## Hf4AuZnC2 (space group No. 187), neutral antisite Zn on the Hf sublattice (site 1 of 2), 32-atom cell
hybrid DFT (HSE06) results
DOS within ~0.4 eV of E_F: 0.469 states/eV per atom

## Mo2Rh3Ir3 (space group No. 6)
DFT (r2SCAN) results
intensity reflection coefficient at 450 nm: 67 %
intensity reflection coefficient at 550 nm: 65 %
intensity reflection coefficient at 633 nm: 64 %
intensity reflection coefficient at 650 nm: 63 %

## BaC2 (space group C2/c)
DFT (r2SCAN) results
max. polar LO freq.: 321 cm-1

## K2NiF4-type K2MgF4, p-type carriers
HSE06 with spin–orbit coupling results
remark: The holes are so heavy that they may hop rather than move in bands, which the calculation assumes
(S²σ/τ)_max at T = 300 K: 7.9 ×10¹⁰ W/(m K² s)
(S²σ/τ)_max at T = 600 K: 12 ×10¹⁰ W/(m K² s)
(S²σ/τ)_max at T = 900 K: 15 ×10¹⁰ W/(m K² s)